Calculated properties

Crystal & Space group & System & Theory & Electronic heat capacity coefficient γ [mJ/(mol K²)] \\
\hline
tetragonal Ta$_2$Co & I4/mcm & - & PBEsol+DMFT & 5.868 \\
orthorhombic Sc$_7$Co$_2$S$_2$ & Imm2 & - & PBEsol+DMFT & 19.15 \\
trigonal Mg$_4$Rh$_2$Ag$_3$ & P$\bar{3}$m1 & (0001) slab, film 8.4 angstroms in thickness & PBEsol+DMFT & 5.463 \\
cubic NiPt$_3$Cu$_{12}$ & Im$\bar{3}$m & - & PBEsol+DMFT & 21.14 \\
trigonal Ta$_3$CrAl$_2$C$_2$ & P3m1 & biaxially strained by +2% in the (0001) plane & PBEsol+DMFT & 9.592 \\
tetragonal ScNiCu & I4mm & (110) slab, film 9.0 angstroms in thickness & PBEsol+DMFT & 4.362 \\
orthorhombic Al$_5$CoPd$_3$Pt & Pmm2 & - & PBEsol+DMFT & 14.73 \\
orthorhombic TiTaCo$_4$Ni$_2$ & Pmm2 & - & PBEsol+DMFT & 30.088 \\
monoclinic Fe$_4$CoSe$_8$ & C2/m & - & PBEsol+DMFT & 120.05 \\
tetragonal Ni$_3$Bi & I4/mmm & - & PBEsol+DMFT & 12.868 \\
tetragonal NiZn$_2$Si & I4/mmm & - & PBEsol+DMFT & 3.680 \\
hexagonal NbAg$_2$ & P6/mmm & - & PBEsol+DMFT & 2.328 \\
hexagonal YRu$_2$Zn$_3$ & P6/mmm & - & PBEsol+DMFT & 11.442 \\
HfZrNb2Ga2 & P4/mmm & - & PBEsol+DMFT & 12.786 \\
tetragonal ScFeAl$_2$ & P4/mmm & (110) slab, film 4.1 angstroms in thickness & PBEsol+DMFT & 47.72 \\
cubic Ti$_3$Si & Pm$\bar{3}$n & - & PBEsol+DMFT & 18.328 \\